Computed values

DFT-PBEsol predicts that Li2ZrN2 (No. 164) (+2% uniaxial deformation along [11-20]) has a calculated band-gap energy of 1.7 eV.
an independent-particle absorption spectrum (r2SCAN+rVV10, shifted to HSE06's gap) predicts that AgAsOF4 (No. 82) has an IPA optical dielectric constant of 2.56, an Abbe number of 46.3, a spread in the absorption edge across light polarizations of 0.52 eV and a calculated absorption onset relative to the band gap of 0.60 eV.
DFT-r2SCAN predicts that 3R-LaCuO2 has a formation energy per atom of -2.5 eV per atom.
PET-OMat-S+D3(BJ) (machine-learned potential) gives BaPb2P2 (No. 164) (remark: without LO-TO splitting) a highest optical phonon frequency at Γ of 226 1/cm.
DFT-r2SCAN gives ThHfON2 (No. 62) a volumetric mass density of 10.92 g/cm^3, a signed distance to the hull of all other phases (positive above) of 62 meV/atom and an energy of cohesion of 7.47 eV per atom.
DFT-r2SCAN predicts that Rb2Pt3Se4 (No. 69) has an electronic part of the relative permittivity at the r²SCAN level of 6.81.
DFT-PBE gives SrAuSb (P-6m2) a current spin polarization P (majority minus minority) of 0.0 %.
r2SCAN+rVV10 gives ZnICl (No. 25) a total magnetic moment per atom of 0.0 μB per atom.